Simulation summary

Crystal  Symmetry  measured  Theory  λ  Partial λ of the lowest three phonon branches relative to λ_tot [%]  T_c [K]  Anisotropic superconducting transition temperature [K]  Sommerfeld constant γ including the electron-phonon factor (1 + λ) [mJ/(K² mol of formula units)]  Density of states at the Fermi level for both spins [per eV per atom]
purple plague (AuAl2)  -  superconducting temperature 0.15 K (approximate value), Sommerfeld coefficient 3.03 mJ/(mol K²) (CaF2 type, low-temperature calorimetry)  PBEsol+SOC  0.33  41  0.00  0.00  2.9  0.31
L11 PtCu  R-3m  PtCu (Fm-3m): Sommerfeld coefficient 1.65 mJ/(mol K²) (disordered)  DFT (r2SCAN)  0.16  64  0.00  0.00  2.0  0.37
Cr (chromium metal)  Pm-3n, cubic  Cr (Im-3m): electron–phonon coupling constant 0.13 (femtosecond pump-probe reflectivity), superconducting temperature 1.5 K (film, ion-beam sputtered with Xe, gas incorporated), Sommerfeld coefficient 1.47 mJ/(mol K²) (low-temperature calorimetry)  DFT (r2SCAN)  0.28  12  0.00  0.00  1.3  0.43
LaB6 (lanthanum hexaboride)  Pm-3m, cubic  electron–phonon coupling constant 0.33 (by McMillan's formula, from superconducting transition temperature), superconducting temperature 0.1 K (powder, high-purity), Sommerfeld coefficient 2.597 mJ/(mol K²) (CaB6 type)  DFT (r2SCAN)  0.23  54  0.00  0.00  2.3  0.11